Calculated properties

Ca3EuP2Br2 (Pm); GGA-PBEsol; mean interatomic distance between europium and its 6 nearest neighbouring atoms 3.003 Å; mean interatomic distance between calcium and its 6 nearest neighbouring atoms 2.982 Å